Calculated properties

With r2SCAN meta-GGA, we obtain for NaLi2SiF8 [P2/m] a m_h* at 15° from [10−1] of 4.6 m_e, a m_h* at 16° from [101] of 12 m_e and a m_h* (∥ b) of 22 m_e.